Simulation summary

Q: What does r2SCAN+U give for scandium chromium oxide (ScCrO4) (space group C2221)?
A: The computed bandgap is 0.2 eV.

Task: estimate the HSE06 result for NiP4O11 (space group P21/c).
Answer: computed bandgap 6.0 eV

Task: estimate the HSE06 result for C7H16N2O4 (space group P21).
Answer: computed bandgap 6.4 eV

Task: estimate the HSE06 result for Zn5I2O12 (space group P312).
Answer: computed bandgap 2.2 eV

Task: estimate the HSE06 result for CuSiP2 (space group I-42d).
Answer: computed bandgap 0.0 eV

Q: What does HSE06 give for Ba3CoMn2O9 (space group C2/m)?
A: The computed bandgap is 2.8 eV.

Task: estimate the HSE06 result for monoclinic NiP2 (space group C2/c).
Answer: computed bandgap 1.1 eV
In the lab, it shows a band gap of 0.5 eV (monoclinic, polycrystal, thermal gap, extrapolated to 0 K, resistivity versus temperature).

Q: What does HSE06 give for Li2AuTaSe2S2 (space group Fmm2)?
A: The computed bandgap is 1.4 eV.